DFT results

* orthorhombic TaNb₂Mo₃ (space group Cmmm, No. 65), (010) slab, film thickness 9.2 Å: r2SCAN mean NN distance 2.720 Å, film thickness (nucleus to nucleus) 6.980 Å, minimum atomic pair distance r_min 2.669 Å
* hexagonal RbCd(CO₃)F (space group P6̄m2, No. 187): r2SCAN + spin-orbit coupling energy separation of the spin-split valence bands 0.00 meV, conduction-band spin splitting 0.00 meV
* tetragonal Sr₃Mn₂O₇ (space group I4/mmm, No. 139): r2SCAN+U specific isochoric heat capacity c_v at T = 298 K 0.497 J g⁻¹ K⁻¹
* monoclinic GaPO₂S₂ (space group C2, No. 5): r2SCAN band gap pressure coefficient 14.8 meV/GPa, computed V(dE_g/dV) -0.44 eV, computed direct-gap volume deformation potential a_V -0.70 eV, modulus of hydrostatic compression 29.9 GPa
* P42/m PdS(101) on Pm-3m SrTiO3(110), fit 2: r2SCAN+rVV10 W_sep 0.879 J m-2, shortest distance across the interface 2.04 Å, interface dipole potential step ΔV 1.27 eV
* BaHfN2 (space group P4/nmm): r2SCAN+rVV10 cell volume per atom 17.8 A^3/atom
* monoclinic La₂Zr₂O₇ (space group C2/m, No. 12), antisite Zr on the La sublattice: r2SCAN with HSE06 band edges (remark: further charges may be stable) E(+1/0) - E_VBM 4.85 eV, E_CBM - E(+1/0) 0.79 eV
* tetragonal ordered Hg₀.₅Zn₀.₅Se₀.₇₅Te₀.₂₅ (space group P4̄m2, No. 115), neutral F in an interstitial position, 32-site supercell, all Δμ = 0 relative to the elemental phases: PBEsol formation energy E_f -1.74 eV
* defect chalcopyrite ZnGa2Se4 (space group I-4), Se on Zn's site: DD-RSH-CAM E(-1/-2) - E_VBM 2.17 eV, E_CBM - E(-1/-2) 0.82 eV
* tetragonal ScNb₄C₄N (space group P4/nmm, No. 129): r2SCAN with the coupling to phonons Sommerfeld coefficient γ (r2SCAN, SOC-corrected where applicable) 11.48 mJ/(mol K²)
* Pm3̄m Ba₃SnO(110) with a P4/mbm Hf₃Ge₂(100) overlayer: r2SCAN+rVV10 W_sep 1.38 J m-2, shortest distance across the interface 2.93 Å, work function difference (Hf₃Ge₂ minus Ba₃SnO) 1.70 eV
* rhombohedral Sc₄HfAl₂ (space group R3̄m, No. 166), (112̄0) slab, film thickness 9.6 Å: HISS computed E_gap 0.00 eV